First-principles data

Within r²SCAN, MgFe5 (F-43m) is found to have a net moment of 2.1 μB per atom. Sm2O2S (P-3m1) was studied in DFT-LDA, where its net moment equals 2.0 μB per atom. Within r²SCAN, ZnAlSbTe (Pmn21) is found to have a net moment of 0.0 μB per atom. Within r2SCAN+U, UGeO4 (I41/amd) is found to have a net moment of 0.0 μB per atom.